[r²SCAN+rVV10] monoclinic C14H14N2Na2O5 (space group Pc): gap slope with pressure = -90.8 meV/GPa, calculated gap slope with log volume = 1.62 eV, calculated least direct gap slope with log volume = 1.62 eV, hydrostatic bulk modulus = 17.9 GPa
[r²SCAN+rVV10 with HSE06 band edges] hexagonal NdGa2(0001)/pyrochlore La2Zr2O7(110) interface (remark: this method failed a lab check: a barrier's change between two metals on one substrate; 4f levels left out): electron barrier = 1.72 eV, hole barrier = 3.82 eV
[r²SCAN+rVV10] monoclinic Ce1 Cl5 Cs1 (space group C2/c): calculated least direct gap = 1.67 eV
[r2SCAN meta-GGA] orthorhombic La3 Ru1 (space group Pnma): phonon energy below which half of the resistivity at 77 K lies = 6.3 meV
[N12] Mg2SnO4 (space group Cmc21), at 5 GPa: calculated band gap = 3.0 eV
[r²SCAN+rVV10] NiPSe3 (space group R-3): shear modulus = 21.8 GPa, Young's modulus = 54.4 GPa, Poisson ratio = 0.25, density = 5.07 g/cm³, hydrostatic bulk modulus = 26.5 GPa, universal anisotropy index = 6.1
[r²SCAN with HSE06 band edges] tetragonal potassium tetrahydridoborate, point defect K(i), μi fixed by the host's decomposition phases (remark: further charges may be stable): formation energy with Fermi level at valence band top (charge +1) = -4.25 eV
[Boltzmann equation in the hybrid HSE06, with Be's mass set to 28] Be2AlPN4 (space group I-42m), temperature: 300, mass of: Be, mass: 28.0: share of the lattice thermal conductivity that is tunnelling between modes at 300 K by the Boltzmann equation in HSE06, with one element's mass changed = 0.21 %, share of the heat-carrying phonons' scattering that is by four-phonon collisions at 300 K by the Boltzmann equation in HSE06, with one element's mass changed = 1.9 %, free path beyond which half of the heat is carried at 300 K by the Boltzmann equation in HSE06, with one element's mass changed = 124.7 nm, lattice thermal conductivity along a at 300 K by the Boltzmann equation in HSE06, with one element's mass changed = 82.86 W/(m K), lattice thermal conductivity along b at 300 K by the Boltzmann equation in HSE06, with one element's mass changed = 82.86 W/(m K), lattice thermal conductivity along c at 300 K by the Boltzmann equation in HSE06, with one element's mass changed = 70.94 W/(m K)
[r2SCAN meta-GGA] cubic Hf1 Rh1 Ru1 Zr1 (space group F-43m), point defect Zr(Hf) (q = 0), supercell of 32 atoms: density of states within about 0.4 eV of the Fermi level = 0.736 states/eV per atom
[r2SCAN meta-GGA] rhombohedral B6 Ba7 In1 O18 (space group R-3) (remark: may be too low, without LO-TO splitting): highest phonon frequency = 1251 cm-1
[r2SCAN meta-GGA] rhombohedral O2 Sc1 Y1 (space group R-3m): mean Bader basin volume (Y) = 12.9 Å³, mean Bader basin volume (Sc) = 23.1 Å³, mean Bader basin volume (O) = 15.4 Å³
[r2SCAN meta-GGA] Ti4MoAu3 (space group P4/mmm): states at the Fermi level = 0.87 per eV per atom
[r²SCAN+U] tetragonal Cu2 O4 Sr1 (space group I41/amd): magnetic moment = 0.0 μB per atom
[r2SCAN meta-GGA] triclinic Al3 As3 In4 P4 (space group P1): lattice constant a = 4.094 Å, lattice constant b = 7.079 Å, lattice constant c = 12.34 Å
[r2SCAN meta-GGA] orthorhombic Bi1 C1 Zr3(150) (space group Cmcm): surface energy = 1.4 J/m²
[r²SCAN+rVV10] cubic Ag1 Br6 Cs2 La1 (space group Fm-3m): electron density of states mass = 32 m_e, effective density of conduction states at 300 K = 4.5e+21 per cm³, distance to the next conduction band = 0.02 eV, hole mass = 0.85 m_e, hole density of states mass = 7.2 m_e, effective density of valence states at 300 K = 4.9e+20 per cm³
[r²SCAN+SOC] cubic Fe1 Nb6 Pt1 (space group Pm-3): orbital moments (spins along a, Fe) = 0.055 μB
[a dielectric-dependent hybrid+SOC] Na0.5K0.5NbO3/BaTi0.25Hf0.75O3 heterojunction on a (001) PrScO3 substrate (remark: this method failed a lab check: barrier for electrons): electron barrier from the first layer into the second = 1.211 eV
[r²SCAN+rVV10 with HSE06 band edges] monoclinic Ge3SeS2 (space group P21/m), Tb dopant on a Ge site, site 2e at 0.12 0.25 0.15 (remark: 4f levels left out): transition level above valence band (+1/-1) = 0.76 eV, transition level below conduction band (+1/-1) = 0.14 eV
[r²SCAN+U] Tl2Ni(SO4)2·6H2O (space group P21/c) (remark: without LO-TO splitting): highest zone-center phonon = 3493 cm⁻¹
[HSE06 hybrid DFT] tetragonal Al1 Mg1 Pt2 Sc1 (space group I-4m2): calculated band gap = 0.0 eV
[r²SCAN+rVV10 with HSE06 band edges] cubic Cu3NbSe4(100) on a sulvanite-type Cu3VSe4(100) substrate: valence offset (film less substrate) = -0.272 eV, conduction offset (film less substrate) = 0.180 eV
[DFT-LDA] monoclinic Br6 Ca2 Hg1 (space group C2/m), point defect Hg(Ca) (q = 0), 27 atoms per supercell, pure elements as reference (remark: doubtful: it includes the strain energy of another functional's geometry): formation energy = 5.0 eV
[DFT (PBEsol)] Sn5Ge2Si3 (space group Imm2), -0.8% biaxial strain in the (100) plane (remark: without LO-TO splitting): highest zone-center phonon = 398 cm⁻¹
[MACE-MPA-0+D3(BJ) (machine-learned potential)] rhombohedral O6 S1 Sr1 Te1 (space group R3): formation energy = -1.6 eV per atom
[DFT (PBEsol)] Ba2Cd2SeS3O16 (space group P1): formation energy = -1.8 eV per atom
[r2SCAN meta-GGA] orthorhombic Al1 B1 O4 Sn1 (space group Pnma): vibrational free energy (50 K) = 95 meV/atom, vibrational free energy (100 K) = 94 meV/atom, vibrational free energy (200 K) = 87 meV/atom, vibrational free energy (298 K) = 75 meV/atom, vibrational free energy (600 K) = 7 meV/atom, vibrational free energy (1000 K) = -135 meV/atom
[HSE06 hybrid DFT] tetragonal Co1 Rh8(110) (space group I4/mmm), 11.3 Å thin film (remark: not the ground state; doubtful: it includes the strain energy of another functional's geometry): surface energy = 2.2 J/m²
[r2SCAN meta-GGA] Ra2Mn2OSe2F2 (space group I4/mmm): field gradient Vzz (O) = -4.82 ×10²¹ V/m², field gradient's asymmetry (O) = 0.00, quadrupole coupling size (O) = 2.98 MHz, highest NQR line (O) = 0.895 MHz, field gradient Vzz (Se) = 0.50 ×10²¹ V/m², field gradient's asymmetry (Se) = 0.00
[r²SCAN+rVV10] orthorhombic Br5 Ca2 Cs1 (space group Immm): electron effective mass = 0.73 electron masses
[r2SCAN meta-GGA] orthorhombic Eu3 La1 Si4 (space group Pmm2), 151Eu nuclear gamma resonance (NGR) spectrum: mean isomer shift against EuF3 = -7.6 mm/s
[r2SCAN meta-GGA] Au3Sn4As (space group Cmmm): reflectance (450 nm) = 82 %, reflectance (550 nm) = 82 %, reflectance (633 nm) = 83 %, reflectance (650 nm) = 83 %